At the r²SCAN level, tetragonal Pd1 Y2 (I4/mmm, no. 139) shows a volume per atom of 25.3 Å^3/atom.
At the r2SCAN+rVV10 level, monoclinic Cr1 Te6 Ti2 (C2/m, no. 12) shows a theoretical electronic band gap of a single layer of 0.00 eV.
According to r²SCAN, orthorhombic Ir1 Ni2 Sr2 (Immm, no. 71) (remark: metallic, and in good metals electrons carry most of the heat) has an electronic thermal conductivity from the Wiedemann–Franz law at 300 K of 33 W m⁻¹ K⁻¹, a B/G ratio of 2.00, a speed of longitudinal sound waves of 3.65 km/s, a transverse speed of sound of 2.00 km/s, an average sound velocity of 2.23 km/s, a Debye temperature θ_D of 241 K and a minimum lattice contribution to the thermal conductivity of 0.56 W m⁻¹ K⁻¹.
According to r²SCAN, cubic Mg1 Ru1 Sb1 Sc1 (F-43m, no. 216) has a K_0 of 122 GPa.
At the r²SCAN level, hexagonal Co6 Ge6 Ho1 (P6/mmm, no. 191) shows a ρλ along the worst axis of 55.7 ×10⁻¹⁶ Ω m².
At the r2SCAN+rVV10 level, La2SbN (Pnma) shows a m*_h,b of 0.11 m_0, a m_h* (∥ a) of 0.47 m_0 and a c-axis hole effective mass of 5.5 m_0.
At the r2SCAN with HSE06 band edges level, interstitial Mg in magnesite (MgCO3) (R-3c) (remark: further charges may be stable) shows a PL band width W(300 K) for electron capture by the +2 state of 1.02 eV.
At the r²SCAN level, CsCl-type MnHg (Pm-3m, no. 221) shows a net magnetic moment μ of 0.00 μ_B/atom.
According to r2SCAN with HSE06 band edges, a substitutional Al impurity at the Zn site in tetragonal As4 Be1 Ge2 Zn1 (I-4, no. 82) (in the growth environment that most promotes this defect) has a ΔH_f (E_F = E_VBM + E_g/2) of 0.45 eV.
According to r²SCAN, orthorhombic Ga2 Sc1 (Imma, no. 74) has an average self-force constant of Sc of 98 N/m and an average self-force constant of Ga of 108 N/m.
At the r2SCAN+rVV10 level, orthorhombic Ag3 S2 Se2 Ta1 (Cmm2, no. 35) shows an rms displacement of Ag along the a axis at 298 K of 0.190 Å, a √⟨u_b²⟩ of Ag at 298 K of 0.191 Å, an rms thermal displacement of Ag atoms parallel to c at 298 K of 0.192 Å, an rms displacement of Ta along the a axis at 298 K of 0.113 Å, a √⟨u_b²⟩ of Ta at 298 K of 0.110 Å and an rms thermal displacement of Ta atoms parallel to c at 298 K of 0.113 Å.
At the HSE06 level, Na2YGaCl6 (R3) shows a theoretical minimum direct band gap of 4.97 eV and a bandgap calculated with spin–orbit coupling (SOC) of 4.83 eV.